Computed values

- CsBa$_{2}$Cr$_{2}$F$_{11}$ in I4/mmm, no. 139: r²SCAN+U vibrational free energy F$_{vib}$ at T = 50 K 46 meV atom⁻¹, vibrational free energy F$_{vib}$ at T = 100 K 43 meV atom⁻¹, vibrational free energy F$_{vib}$ at T = 200 K 27 meV atom⁻¹, vibrational free energy F$_{vib}$ at T = 298 K 1 meV atom⁻¹, vibrational free energy F$_{vib}$ at T = 600 K -116 meV atom⁻¹, vibrational free energy F$_{vib}$ at T = 1000 K -328 meV atom⁻¹
- beta-chromium orthophosphate: r²SCAN+U vibrational free energy F$_{vib}$ at T = 50 K 97 meV atom⁻¹, vibrational free energy F$_{vib}$ at T = 100 K 97 meV atom⁻¹, vibrational free energy F$_{vib}$ at T = 200 K 92 meV atom⁻¹, vibrational free energy F$_{vib}$ at T = 298 K 82 meV atom⁻¹, vibrational free energy F$_{vib}$ at T = 600 K 21 meV atom⁻¹, vibrational free energy F$_{vib}$ at T = 1000 K -111 meV atom⁻¹
- Ir$_{3}$Si in I4/mcm, no. 140: r²SCAN vibrational free energy F$_{vib}$ at T = 50 K 34 meV atom⁻¹, vibrational free energy F$_{vib}$ at T = 100 K 31 meV atom⁻¹, vibrational free energy F$_{vib}$ at T = 200 K 13 meV atom⁻¹, vibrational free energy F$_{vib}$ at T = 298 K -15 meV atom⁻¹, vibrational free energy F$_{vib}$ at T = 600 K -143 meV atom⁻¹, vibrational free energy F$_{vib}$ at T = 1000 K -372 meV atom⁻¹
- Ca$_{8}$N$_{4}$S in F$\bar{4}$3m, no. 216: r²SCAN vibrational free energy F$_{vib}$ at T = 50 K 45 meV atom⁻¹, vibrational free energy F$_{vib}$ at T = 100 K 43 meV atom⁻¹, vibrational free energy F$_{vib}$ at T = 200 K 31 meV atom⁻¹, vibrational free energy F$_{vib}$ at T = 298 K 9 meV atom⁻¹, vibrational free energy F$_{vib}$ at T = 600 K -98 meV atom⁻¹, vibrational free energy F$_{vib}$ at T = 1000 K -298 meV atom⁻¹
- LaRhIn$_{5}$ in P4/mmm, no. 123: r²SCAN vibrational free energy F$_{vib}$ at T = 50 K 19 meV atom⁻¹, vibrational free energy F$_{vib}$ at T = 100 K 13 meV atom⁻¹, vibrational free energy F$_{vib}$ at T = 200 K -15 meV atom⁻¹, vibrational free energy F$_{vib}$ at T = 298 K -54 meV atom⁻¹, vibrational free energy F$_{vib}$ at T = 600 K -219 meV atom⁻¹, vibrational free energy F$_{vib}$ at T = 1000 K -498 meV atom⁻¹
- ThTe$_{2}$I$_{2}$ in C2/m, no. 12: r²SCAN+rVV10 vibrational free energy F$_{vib}$ at T = 50 K 14 meV atom⁻¹, vibrational free energy F$_{vib}$ at T = 100 K 5 meV atom⁻¹, vibrational free energy F$_{vib}$ at T = 200 K -29 meV atom⁻¹, vibrational free energy F$_{vib}$ at T = 298 K -75 meV atom⁻¹, vibrational free energy F$_{vib}$ at T = 600 K -262 meV atom⁻¹, vibrational free energy F$_{vib}$ at T = 1000 K -568 meV atom⁻¹
- Cs(NH$_{3}$)NH$_{2}$ in Pnma, no. 62: r²SCAN vibrational free energy F$_{vib}$ at T = 50 K 207 meV atom⁻¹, vibrational free energy F$_{vib}$ at T = 100 K 204 meV atom⁻¹, vibrational free energy F$_{vib}$ at T = 200 K 193 meV atom⁻¹, vibrational free energy F$_{vib}$ at T = 298 K 176 meV atom⁻¹, vibrational free energy F$_{vib}$ at T = 600 K 100 meV atom⁻¹, vibrational free energy F$_{vib}$ at T = 1000 K -41 meV atom⁻¹
- K2TP in P2$_{1}$/c, no. 14: r²SCAN+rVV10 vibrational free energy F$_{vib}$ at T = 50 K 164 meV atom⁻¹, vibrational free energy F$_{vib}$ at T = 100 K 162 meV atom⁻¹, vibrational free energy F$_{vib}$ at T = 200 K 155 meV atom⁻¹, vibrational free energy F$_{vib}$ at T = 298 K 142 meV atom⁻¹, vibrational free energy F$_{vib}$ at T = 600 K 81 meV atom⁻¹, vibrational free energy F$_{vib}$ at T = 1000 K -41 meV atom⁻¹
- Ba$_{3}$GdInS$_{6}$ in R$\bar{3}$c, no. 167: r²SCAN+rVV10 vibrational free energy F$_{vib}$ at T = 50 K 29 meV atom⁻¹, vibrational free energy F$_{vib}$ at T = 100 K 24 meV atom⁻¹, vibrational free energy F$_{vib}$ at T = 200 K 3 meV atom⁻¹, vibrational free energy F$_{vib}$ at T = 298 K -28 meV atom⁻¹, vibrational free energy F$_{vib}$ at T = 600 K -169 meV atom⁻¹, vibrational free energy F$_{vib}$ at T = 1000 K -415 meV atom⁻¹
- double perovskite Cs2NaFeCl6 in Fm-3m: r²SCAN+U+rVV10 vibrational free energy F$_{vib}$ at T = 50 K 25 meV atom⁻¹, vibrational free energy F$_{vib}$ at T = 100 K 19 meV atom⁻¹, vibrational free energy F$_{vib}$ at T = 200 K -6 meV atom⁻¹, vibrational free energy F$_{vib}$ at T = 298 K -42 meV atom⁻¹, vibrational free energy F$_{vib}$ at T = 600 K -196 meV atom⁻¹, vibrational free energy F$_{vib}$ at T = 1000 K -460 meV atom⁻¹
- Rb2KNi2F7 in I4/mmm: r²SCAN+U vibrational free energy F$_{vib}$ at T = 50 K 40 meV atom⁻¹, vibrational free energy F$_{vib}$ at T = 100 K 37 meV atom⁻¹, vibrational free energy F$_{vib}$ at T = 200 K 22 meV atom⁻¹, vibrational free energy F$_{vib}$ at T = 298 K -3 meV atom⁻¹, vibrational free energy F$_{vib}$ at T = 600 K -121 meV atom⁻¹, vibrational free energy F$_{vib}$ at T = 1000 K -336 meV atom⁻¹
- Cu$_{2}$ZnMnTe$_{4}$ in I$\bar{4}$2m, no. 121: r²SCAN+rVV10 vibrational free energy F$_{vib}$ at T = 50 K 22 meV atom⁻¹, vibrational free energy F$_{vib}$ at T = 100 K 15 meV atom⁻¹, vibrational free energy F$_{vib}$ at T = 200 K -12 meV atom⁻¹, vibrational free energy F$_{vib}$ at T = 298 K -51 meV atom⁻¹, vibrational free energy F$_{vib}$ at T = 600 K -213 meV atom⁻¹, vibrational free energy F$_{vib}$ at T = 1000 K -488 meV atom⁻¹
- AgZnAlF$_{6}$ in P$\bar{3}$1c, no. 163: r²SCAN vibrational free energy F$_{vib}$ at T = 50 K 53 meV atom⁻¹, vibrational free energy F$_{vib}$ at T = 100 K 51 meV atom⁻¹, vibrational free energy F$_{vib}$ at T = 200 K 37 meV atom⁻¹, vibrational free energy F$_{vib}$ at T = 298 K 15 meV atom⁻¹, vibrational free energy F$_{vib}$ at T = 600 K -90 meV atom⁻¹, vibrational free energy F$_{vib}$ at T = 1000 K -286 meV atom⁻¹
- Ba(BF4)2 in C2/m: r²SCAN vibrational free energy F$_{vib}$ at T = 50 K 79 meV atom⁻¹, vibrational free energy F$_{vib}$ at T = 100 K 76 meV atom⁻¹, vibrational free energy F$_{vib}$ at T = 200 K 63 meV atom⁻¹, vibrational free energy F$_{vib}$ at T = 298 K 42 meV atom⁻¹, vibrational free energy F$_{vib}$ at T = 600 K -54 meV atom⁻¹, vibrational free energy F$_{vib}$ at T = 1000 K -234 meV atom⁻¹
- BiFeSbO$_{6}$ in P$\bar{3}$, no. 147: r²SCAN+U vibrational free energy F$_{vib}$ at T = 50 K 65 meV atom⁻¹, vibrational free energy F$_{vib}$ at T = 100 K 63 meV atom⁻¹, vibrational free energy F$_{vib}$ at T = 200 K 54 meV atom⁻¹, vibrational free energy F$_{vib}$ at T = 298 K 37 meV atom⁻¹, vibrational free energy F$_{vib}$ at T = 600 K -50 meV atom⁻¹, vibrational free energy F$_{vib}$ at T = 1000 K -221 meV atom⁻¹